Compound	Space group	Case	Method	Result
tetragonal C4H2P2OCl4	P-421m	-	r²SCAN+rVV10 shifted to the HSE06 gap	long-wavelength index of refraction 1.81; electronic contribution to the dielectric constant 3.27; optical constant n at 589 nm 1.86; zero-frequency electronic birefringence Δn(0) 0.023; double refraction for 589 nm light 0.012; Abbe number 21
Ru4Si3	Pnma	neutral Si vacancy, site 4c at 0.15 0.25 0.97, Si-rich	r²SCAN	formation energy before relaxation 2.69 eV; total magnetic moment change ΔM 0.0 μ_B